Q: What does r²SCAN+D4 give for (C2H6O2Se)(CH4O2Se) (space group P1)?
A: The net magnetization is 0.00 μ_B/atom.